Simulation summary

r2SCAN+rVV10 run on C2/m Lu2Si2O7(110) on Fm-3m BaO(100) finished: work of separation = 1.06 J/m², shortest distance across = 2.16 Å, interface dipole = 3.17 eV
r²SCAN run on GdPdSb(10-10) slab [#186], PdSb-terminated, with 2 Gd beneath finished: outer atoms move out from slab middle (Pd) = -0.23 Å, outer atoms move out from slab middle (Sb) = 0.04 Å
r²SCAN run on Cu3ZnW4O16 [#1] finished: bulk modulus = 123 GPa
r²SCAN run on V2AuGa [#129] finished: plasma frequency = 1.77 eV, rms Fermi velocity = 1.53 ×10⁵ m/s, resistivity times mean free path = 27.5 ×10⁻¹⁶ Ω m², lowest plasma frequency = 0.78 eV, highest plasma frequency = 2.10 eV, resistivity times mean free path along best axis = 19.5 ×10⁻¹⁶ Ω m²
RPA run on Ti3GeC2 MAX phase, structure from r2SCAN relaxation finished: bulk modulus = 184 GPa; vs experimental value: bulk modulus = 169 GPa (sound velocities)
r²SCAN run on La3BeVS7 [P63], at 300 K finished: lattice thermal conductivity within one 100 nm grain (a) = 0.96 W/(m K), lattice thermal conductivity within one 100 nm grain (b) = 0.96 W/(m K), lattice thermal conductivity within one 100 nm grain (c) = 1.9 W/(m K)
r²SCAN run on SrTi(BO3)2 [#148] finished: electron effective mass = 4.00 electron masses
r²SCAN run on lanthanum tantalate [#61] finished: quadrupole coupling size (Ta) = 1185 MHz, highest NQR line (Ta) = 253 MHz